With PBE+D3(BJ), we obtain for 1T-hafnium diselenide in P-3m1 (remark: doubtful) a volume of the unit cell (3 atoms) of 72.86 Å³.